DFT results

crystal, symmetry, case, method, remark, result
amorphous O66.67Zr33.33, -, "Nb atom occupying a Zr site, site average", DFT-HSE06, this method failed its lab check; a learned potential made the glass, ε(+1/0) − E_v 3.74 eV; E_c − ε(+1/0) 1.47 eV; ε(0/−1) − E_v 4.46 eV; E_c − ε(0/−1) 0.75 eV
zinc-blende aluminum antimonide, -, Sn atom occupying a Sb lattice site, DFT-HSE06, further charges may be stable, ε(0/−1) − E_v 0.30 eV; E_c − ε(0/−1) 1.47 eV
K3Au3Sb2, R-3m, interstitial K, DFT-HSE06, -, ε(+1/0) − E_v 1.38 eV; E_c − ε(+1/0) 0.01 eV
4H-silicon carbide, "P63mc, No. 186", Ge atom occupying a Si lattice site paired with a Si vacancy defect, DFT-r2SCAN, Ge_Si–v_Si(0) can rearrange into a lower defect; Ge_Si–v_Si can rearrange into a lower defect, ε(0/−1) − E_v 0.92 eV
bismuth tetratitanate, "C2/c, No. 15", "Ti vacancy defect, 8f lattice site located at 0.15, 0.26, 0.02", r²SCAN with HSE06 band edges, further charges may be stable, ε(+2/+1) − E_v 0.82 eV; E_c − ε(+2/+1) 2.78 eV; ε(+1/−4) − E_v 1.18 eV; E_c − ε(+1/−4) 2.41 eV
double perovskite Cs2NaErCl6, -, Ho atom occupying a Na lattice site, r²SCAN+rVV10 with HSE06 band edges, 4f levels left out, ε(+2/+1) − E_v 4.96 eV; E_c − ε(+2/+1) 1.76 eV; ε(+1/0) − E_v 5.73 eV; E_c − ε(+1/0) 0.99 eV; ε(0/−1) − E_v 6.24 eV; E_c − ε(0/−1) 0.47 eV
LiNbO3-type ZnGeO3, R3c, Sm on Zn's site, r²SCAN with HSE06 band edges, 4f levels left out, ε(+1/0) − E_v 3.67 eV; E_c − ε(+1/0) 0.01 eV
Sr3ScP3, "P21/c, No. 14", Sc vacancy defect, r²SCAN+rVV10 with HSE06 band edges, -, ε(+3/+1) − E_v 0.92 eV; E_c − ε(+3/+1) 1.43 eV